Calculated properties

MnZrTe3 (space group P21/m) by r2SCAN+rVV10 => molar heat capacity at constant volume at 50 K 53.5 J/(mol K), molar heat capacity at constant volume at 100 K 96.0 J/(mol K), molar heat capacity at constant volume at 200 K 116.5 J/(mol K), molar heat capacity at constant volume at 298 K 121.0 J/(mol K), molar heat capacity at constant volume at 600 K 123.5 J/(mol K), molar heat capacity at constant volume at 1000 K 124.5 J/(mol K)
β-bismuth monoiodide (BiI) (space group C2/m, no. 12) by r2SCAN+rVV10 => molar heat capacity at constant volume at 50 K 34.4 J/(mol K), molar heat capacity at constant volume at 100 K 44.8 J/(mol K), molar heat capacity at constant volume at 200 K 48.4 J/(mol K), molar heat capacity at constant volume at 298 K 49.2 J/(mol K), molar heat capacity at constant volume at 600 K 49.8 J/(mol K), molar heat capacity at constant volume at 1000 K 49.8 J/(mol K)